Simulation summary

[r2SCAN+rVV10 and r2SCAN] ramanite-(Rb) (RbB5O6(OH)4·2H2O): max. energy harvesting FoM = 0.64 GPa